Simulation summary

| Compound | Symmetry | Method | Remark | Result |
|---|---|---|---|---|
| PbAgBaNaSe₄ | I4̄, No. 82 | DFT-HSE06 | - | cell volume V (Z = 2) 480.3 Å³ |
| EuSr₂AsCl₃ | P4/mmm, No. 123 | r2SCAN+rVV10 | - | cell volume V (7 atoms) 217.8 Å³ |
| Ag2Nb3S6Te | Amm2 | r2SCAN+rVV10 | - | cell volume V 471.1 Å³; number of formula units Z 2; volume per atom 19.63 Å³ |
| skutterudite rhodium triarsenide | - | B3LYP | - | cell volume V 638.4 Å³; number of atoms in the cell 32 |
| AgAu | P6̄m2, No. 187 | EAM (force field) | - | cell volume V 33.69 Å³; number of formula units Z 1 |
| SnTiSrBaO₆ | P4₂/mmc, No. 131 | MACE-MPA-0 (machine-learned potential) | doubtful: the cells may differ in a second way, such as a distortion that only some of them made, so their differences needn't come from the stated change | cell volume V (Z = 2) 267.4 Å³; volume per atom 13.37 Å³ |
| tin(II) sulfide | P4/nmm, No. 129 | rev-vdW-DF2 | - | cell volume V (Z = 2) 100.7 Å³ |
| AgPtO2 | P2/m | DFT-r2SCAN | - | cell volume V 108.6 Å³; number of formula units Z 2 |
| AuLaSb | P6₃/mmc, No. 194 | r2SCAN+rVV10 | - | cell volume V 319.8 Å³; number of atoms in the cell 12 |
| TiGeN2O | Cc | LAK | - | cell volume V (20 atoms) 318.3 Å³; volume per atom 15.91 Å³ |
| InHgTlBr₃Cl₃ | P1, No. 1 | DFT-r2SCAN | - | cell volume V (Z = 1) 299.0 Å³; volume per atom 33.22 Å³ |
| AlZnTi | P6₃/mmc, No. 194 | DFT (LDA) | - | cell volume V (Z = 2) 87.95 Å³ |
| Zn₂GeSiP₄ | I4̄, No. 82 | DFT-r2SCAN | - | cell volume V 310.4 Å³; number of atoms in the cell 16 |
| rock-salt zinc(II) oxide | - | PBEsol+D3(BJ) | - | cell volume V 74.96 Å³; number of formula units Z 4 |
| YAsGa4Al2N8 | I-4m2 | DFT-PBE | - | cell volume V 409.1 Å³; number of formula units Z 2 |
| Rb4AuBr7 | C2/m | r2SCAN+rVV10 | - | cell volume V (Z = 2) 899.3 Å³; volume per atom 37.47 Å³ |
| Mg₆Se₅O | P31m, No. 157 | r2SCAN-L | - | cell volume V 273.5 Å³; number of atoms in the cell 12; volume per atom 22.80 Å³ |
| Al₄AsSbBi₂ | P2/m, No. 10 | DFT-r2SCAN | - | cell volume V 187.4 Å³; number of formula units Z 1; volume per atom 23.43 Å³ |
| Si₂GeN₄ | P1, No. 1 | PET-OMat-S (machine-learned potential) | - | cell volume V 317.2 Å³; number of formula units Z 4 |
| Al₆Ti₂Nb | C222, No. 21 | DFT-r2SCAN | - | cell volume V (18 atoms) 300.0 Å³ |
| La6Tl3In | Pmm2 | DFT-PBEsol | - | cell volume V 310.8 Å³; number of atoms in the cell 10 |
| TlPSe₂S | Immm, No. 71 | DFT-HSE06 | - | cell volume V 587.6 Å³; number of atoms in the cell 20 |
| K₂SBr₆ | Fm3̄m, No. 225 | DFT-r2SCAN | - | cell volume V (Z = 4) 1103 Å³; volume per atom 30.63 Å³ |
| Ni₅V₄ | I4/mmm, No. 139 | PET-OMat-S (machine-learned potential) | - | cell volume V 212.2 Å³; number of atoms in the cell 18 |
| PtCoTi₂Si₂ | R3m, No. 160 | PET-OMat-S (machine-learned potential) | - | cell volume V (hexagonal axes, Z = 3) 290.3 Å³ |
| silver aluminum oxide | Pna2₁, No. 33 | r2SCAN+rVV10 | - | cell volume V (16 atoms) 201.3 Å³; volume per atom 12.58 Å³ |
| PdRb₂C₂ | P3̄1m, No. 162 | DFT-r2SCAN | - | cell volume V (15 atoms) 398.7 Å³; volume per atom 26.58 Å³ |
| ZrRhPtAu | Pmmm | PET-MAD-S 1.6 (machine-learned potential) | - | cell volume V 65.75 Å³; number of atoms in the cell 4 |
| Al₂SrAs₂ | P2/m, No. 10 | DFT-r2SCAN | - | cell volume V 494.0 Å³; number of atoms in the cell 20 |
| Ge₃Si₂C | P3m1, No. 156 | DFT-HSE06 | - | cell volume V 108.7 Å³; number of atoms in the cell 6; volume per atom 18.12 Å³ |
| SrPb3Te4 | Pm-3m | DFT-PBE | - | cell volume V 287.9 Å³; number of formula units Z 1 |
| Mg₂Ge₂Te₃ | R3̄m, No. 166 | optB86b-vdW | - | cell volume V (hexagonal axes) 584.9 Å³; number of atoms in the cell 21 |